compound  symmetry  method  remark  result
VSn$_2$S$_2$Se$_4$  No. 8  r²SCAN+D3(BJ)  another spin order may be lower  net magnetic moment 1.03 μB per formula unit
Zn$_2$InNbO$_6$  No. 146  r²SCAN+rVV10  -  net moment 0.00 μB/formula unit
VCuCd$_2$  No. 123  N12  not the ground state  magnetic moment 1.94 μB per formula unit
NiInF6  C2  r²SCAN+U  -  M$_{tot}$ per f.u. 0.00 μ_B
RuNiCo$_4$  No. 12  BEEF-vdW  another spin order may be lower  magnetic moment per formula unit 8.19 μB
WFe$_2$  No. 194  r²SCAN  -  total magnetic moment 5.19 μB/formula unit
CuMn$_2$O$_4$ (copper manganite)  No. 91  r²SCAN+U  -  net magnetic moment 7.0 μB/formula unit
MoWCo$_3$Pt$_4$  No. 8  GGA-PBEsol  another spin order may be lower  magnetic moment 2.79 μB/formula unit
Gd$_7$Ti$_5$O$_{20}$  No. 26  r²SCAN  the magnetic order is undecided  net magnetic moment 0.00 μB per formula unit
In$_3$Te$_2$  No. 164  r²SCAN  -  total spin moment 0.00 μB per formula unit
Co2AgAl  P-6m2  r²SCAN+rVV10  another spin order may be lower  total magnetic moment 2.98 μB/formula unit
alpha-sodium trioxovanadate(V)  -  r²SCAN  -  net magnetisation 0.00 μB per formula unit